amorphous Ta36Ge28Zr22Hf14 oxide; r2SCAN with HSE06's shift (remark: a learned potential made the glass); calculated optical band gap (Tauc): 4.949 eV; refractive index (633 nm): 1.997
melt-quenched amorphous Ge₀.₂₈As₀.₁Se₀.₅₃S₀.₀₉; r2SCAN with HSE06's shift (remark: a learned potential made the glass; this method failed a lab check: Tauc gap, between like materials); calculated optical band gap (Tauc): 1.634 eV
melt-quenched amorphous Al₀.₈₉Hf₀.₁₁O₁.₅₅; r2SCAN with HSE06's shift (remark: a learned potential made the glass); calculated optical band gap (Tauc): 5.975 eV; refractive index (633 nm): 1.724
melt-quenched amorphous aluminum boron oxynitride (B/(Al+B) = 0.26, N/(N+O) = 0.22); r2SCAN with HSE06's shift (remark: a learned potential made the glass); calculated optical band gap (Tauc): 5.495 eV; refractive index (633 nm): 1.726
melt-quenched amorphous hafnium zirconium oxynitride (Zr/(Hf+Zr) = 0.32, N/(N+O) = 0.41); r2SCAN with HSE06's shift (remark: a learned potential made the glass); calculated optical band gap (Tauc): 3.300 eV; refractive index (633 nm): 2.437
melt-quenched amorphous Ti₀.₅₂La₀.₄₈O₁.₇₆; r2SCAN with HSE06's shift (remark: a learned potential made the glass); calculated optical band gap (Tauc): 4.384 eV; refractive index (633 nm): 2.174
amorphous Si62Al31Ge7 oxide; r2SCAN with HSE06's shift (remark: a learned potential made the glass); calculated optical band gap (Tauc): 5.502 eV; refractive index (633 nm): 1.531
melt-quenched amorphous Si₀.₅Mg₀.₄Li₀.₁O₁.₄₅; r2SCAN with HSE06's shift (remark: a learned potential made the glass); calculated optical band gap (Tauc): 5.996 eV; refractive index (633 nm): 1.565
melt-quenched amorphous Al₀.₄₂Zn₀.₂₈Si₀.₂₄P₀.₀₆O₁.₅₄; r2SCAN with HSE06's shift (remark: a learned potential made the glass); calculated optical band gap (Tauc): 4.753 eV; refractive index (633 nm): 1.656
melt-quenched amorphous Ta₀.₇Si₀.₂₁La₀.₀₉O₂.₃₁; r2SCAN with HSE06's shift (remark: a learned potential made the glass); calculated optical band gap (Tauc): 4.901 eV; refractive index (633 nm): 1.966
melt-quenched amorphous aluminum strontium silicon oxynitride (Sr/(Al+Sr+Si) = 0.17, Si/(Al+Sr+Si) = 0.11, N/(N+O) = 0.23); r2SCAN with HSE06's shift (remark: a learned potential made the glass); calculated optical band gap (Tauc): 4.841 eV; refractive index (633 nm): 1.760
amorphous Ti56Si21Zr17Ge6 oxide; r2SCAN with HSE06's shift (remark: a learned potential made the glass); calculated optical band gap (Tauc): 4.246 eV; refractive index (633 nm): 2.103
melt-quenched amorphous Sn₀.₈Si₀.₂O₂; r2SCAN with HSE06's shift (remark: a learned potential made the glass); calculated optical band gap (Tauc): 2.678 eV; refractive index (633 nm): 1.950
melt-quenched amorphous Si₀.₈₂Zr₀.₁₈O₂; r2SCAN with HSE06's shift (remark: a learned potential made the glass); calculated optical band gap (Tauc): 6.054 eV; refractive index (633 nm): 1.563
melt-quenched amorphous Hf₀.₆₈Ta₀.₂Si₀.₁₂O₂.₁; r2SCAN with HSE06's shift (remark: a learned potential made the glass); calculated optical band gap (Tauc): 5.138 eV; refractive index (633 nm): 2.000
melt-quenched amorphous Y₀.₈₁Al₀.₁₉O₁.₅; r2SCAN with HSE06's shift (remark: a learned potential made the glass); calculated optical band gap (Tauc): 5.47 eV; refractive index (633 nm): 1.939
melt-quenched amorphous hafnium zirconium silicon oxynitride (Zr/(Hf+Zr+Si) = 0.19, Si/(Hf+Zr+Si) = 0.1, N/(N+O) = 0.32); r2SCAN with HSE06's shift (remark: a learned potential made the glass); calculated optical band gap (Tauc): 3.759 eV; refractive index (633 nm): 2.316
melt-quenched amorphous Si₀.₆₁Al₀.₃₃B₀.₀₆O₁.₈; r2SCAN with HSE06's shift (remark: a learned potential made the glass); calculated optical band gap (Tauc): 6.588 eV; refractive index (633 nm): 1.511
amorphous B65Si24Al11 oxide; r2SCAN with HSE06's shift (remark: a learned potential made the glass); calculated optical band gap (Tauc): 7.650 eV; refractive index (633 nm): 1.478
melt-quenched amorphous Ta₀.₉₅La₀.₀₅O₂.₄₅; r2SCAN with HSE06's shift (remark: a learned potential made the glass); calculated optical band gap (Tauc): 4.609 eV; refractive index (633 nm): 2.118
melt-quenched amorphous Ge₀.₂₂Si₀.₀₉Sb₀.₀₅Te₀.₆₄; r2SCAN with HSE06's shift (remark: a learned potential made the glass; this method failed a lab check: Tauc gap, between like materials); calculated optical band gap (Tauc): 0.621 eV
amorphous Si66B25Zr9 oxynitride with 17% N; r2SCAN with HSE06's shift (remark: a learned potential made the glass); calculated optical band gap (Tauc): 4.650 eV; refractive index (633 nm): 1.613
melt-quenched amorphous Ti₀.₈₄Ga₀.₁₆O₁.₉₂; r2SCAN with HSE06's shift (remark: a learned potential made the glass); calculated optical band gap (Tauc): 4.018 eV; refractive index (633 nm): 2.352
melt-quenched amorphous silicon aluminum oxynitride (Al/(Si+Al) = 0.39, N/(N+O) = 0.31); r2SCAN with HSE06's shift (remark: a learned potential made the glass); calculated optical band gap (Tauc): 5.358 eV; refractive index (633 nm): 1.722